Simulation summary

compound; symmetry; system; functional; result
jeremejevite (Al6(BO3)5F3); -; -; DFT (r2SCAN); ΔE(VB1–VB2) 0.00 eV
Bi2MgF12; P-1, no. 2; electrons in the conduction band; HSE06 + spin-orbit coupling; "Seebeck coefficient at 600 K and a carrier concentration of 1e+18 cm⁻³ -578 μV K⁻¹; Seebeck coefficient at 600 K and a carrier concentration of 1e+19 cm⁻³ -380 μV K⁻¹; Seebeck coefficient at 600 K and a carrier concentration of 1e+20 cm⁻³ -193 μV K⁻¹; Seebeck coefficient at 600 K and a carrier concentration of 1e+21 cm⁻³ -55 μV K⁻¹"
CuAgSb; I4/mmm, no. 139; -; DFT (r2SCAN); "reflectivity at 450 nm 53 %; reflectivity at 550 nm 53 %; reflectivity at 633 nm 56 %; reflectivity at 650 nm 56 %"
PbZrO4; I41/a; -; DFT (r2SCAN); "first-neighbor distance r(Pb–O) 2.09 Å; first-neighbor distance r(Zr–O) 2.13 Å"
CaNbB4; Pbam, no. 55; rich: B; DFT (r2SCAN); "E_surf for the lowest-energy termination of the most easily formed face in the B-rich limit 0.82 J/m2; work function Φ for the most stable facet and termination at the B-rich limit 2.69 eV"
cubic BaSe (100)/tetragonal MnF2 (110) heterojunction; -; -; r²SCAN+rVV10 with HSE06 band edges; "valence band offset (BaSe relative to MnF2) 1.58 eV; conduction band offset (BaSe relative to MnF2) -0.573 eV"
Sc4NiAg3; P4/mmm, no. 123; -; DFT (r2SCAN); "Re(ε) at 633 nm -1.7; imaginary part of the dielectric constant at a wavelength of 633 nm 6.7"
Li5Ni7O12; C2, no. 5; -; r²SCAN+U; "conduction-band effective mass along b 1.6 mₑ; conduction-band effective mass at 4° from [10−1] 2.4 mₑ; me* at 22° from the (100) plane normal 27 mₑ"
CsPbDyI6; P312, no. 149; -; r²SCAN+rVV10; conduction-band effective mass 3.10 mₑ
zinc-blende ZnTe (110)/cubic PbSe (110) heterojunction, lattice match 3; -; -; r²SCAN+rVV10 with HSE06 band edges; "valence band offset (ZnTe relative to PbSe) -0.267 eV; conduction band offset (ZnTe relative to PbSe) 1.46 eV"
FeCo3Ga2; P4/mmm; (100) surface, ending in half a plane of FeGa2 over 3 Co; DFT (r2SCAN); E_vac − EF 4.27 eV
TlDySe2; R-3m, no. 166; Zr atom occupying a Dy lattice site; r²SCAN+rVV10 with HSE06 band edges; "zero-phonon line (ZPL) for hole capture at q = 0 0.99 eV; E_rel (h⁺ capture at q = 0) 0.24 eV; average phonon energy for hole capture in charge state 0 20 meV; lower-bound Huang-Rhys factor for capture of a hole by the defect with charge 0 12.0; classical barrier for nonradiative hole capture in charge state 0 0.58 eV; PL peak position for radiative hole capture by the 0 charge state 0.75 eV"